First-principles data

r2SCAN meta-GGA run on trigonal WNb (#156) finished: cell volume (6 atoms) = 104.4 Å³
PET-OMat-S (machine-learned potential) run on trigonal NbTi₄CrN₆ (#164) finished: cell volume (12 atoms) = 116.4 Å³